## kesterite Cu2ZnGeS4 (space group I-4)
optB86b-vdW results
unit cell volume (Z = 2): 299.5 Å³

## Fe5CoPtMn (space group P4/mmm)
GGA-PBEsol results
remark: doubtful
cell volume: 91.49 Å³
number of formula units Z: 1

## cobalt diselenide (space group P$\bar{3}$m1)
r²SCAN+rVV10 results
unit cell volume: 53.22 Å³
number of formula units Z: 1

## Sc$_2$SnC (space group R$\bar{3}$m)
r²SCAN results
unit-cell volume (hexagonal axes, 12 atoms): 219.2 Å³
volume per atom: 18.27 Å³

## CaNiSb (space group I4$_1$md)
r²SCAN results
unit cell volume (12 atoms): 271.8 Å³

## CdZn$_2$Te$_3$ (space group Cmc2$_1$)
r²SCAN results
unit cell volume: 735.4 Å³
number of formula units Z: 4

## YSc$_2$InN$_4$ (space group C2/m)
GGA-PBEsol results
unit cell volume: 197.1 Å³
number of atoms in the cell: 16

## ZnAl2SnN4 (space group I-4)
LDA results
cell volume: 183.2 Å³
number of formula units Z: 2

## Pb3S2Se (space group P-3m1)
GGA-PBEsol results
unit-cell volume (Z = 1): 158.7 Å³

## C$_8$H$_6$N$_2$O$_2$S$_4$ (space group P$\bar{1}$)
rVV10 results
unit cell volume (Z = 1): 267.3 Å³

## ZrNb$_7$ (space group P2/m)
GFN1-xTB (tight binding) results
remark: doubtful: it relaxed to a cell whose proportions differ from the given one's by over 8%
unit-cell volume: 162.9 Å³
number of formula units Z: 1

## SnTi$_2$O (space group Cmmm)
LAK results
unit cell volume: 131.1 Å³
number of atoms in the cell: 8

## TiNbZn$_2$ (space group P4/mmm)
PET-MAD-S 1.6 (machine-learned potential) results
conventional cell volume (4 atoms): 61.60 Å³

## TlV$_4$O$_{10}$ (space group C2/m)
r²SCAN+U results
volume of the unit cell: 816.6 Å³
number of atoms in the cell: 60
volume per atom: 13.61 Å³

## Sn$_3$Si (space group P$\bar{4}$m2)
WC results
cell volume: 124.8 Å³
number of atoms in the cell: 4

## LaScNiCu (space group Amm2)
LDA results
cell volume V (8 atoms): 152.2 Å³

## Cd$_2$MnS$_3$ (space group P6$_3$mc)
r²SCAN results
remark: not the ground state
cell volume: 291.7 Å³
number of atoms in the cell: 12
volume per atom: 24.31 Å³

## NaBaAu$_3$Sb$_2$ (space group R$\bar{3}$m)
r²SCAN+rVV10 results
unit-cell volume (hexagonal axes): 593.5 Å³
number of formula units Z: 3

## IrAl$_7$ (space group Fm$\bar{3}$m)
SevenNet-0 (machine-learned potential) results
unit cell volume (32 atoms): 493.9 Å³

## nitratine (sodium nitrate)
r²SCAN0 results
unit cell volume (hexagonal axes): 360.3 Å³
number of formula units Z: 6

## IrRu$_8$ (space group I4/mmm)
GGA-PBEsol results
conventional cell volume (18 atoms): 242.0 Å³

## InAsSe (space group C2/m)
r²SCAN+rVV10 results
cell volume (Z = 4): 323.0 Å³

## SnSi$_4$C$_2$Ge$_3$ (space group Cm)
GFN1-xTB (tight binding) results
volume of the conventional unit cell (20 atoms): 362.2 Å³

## ZnCd$_3$STe$_3$ (space group R3m)
TM results
conventional cell volume (hexagonal axes): 726.8 Å³
number of formula units Z: 3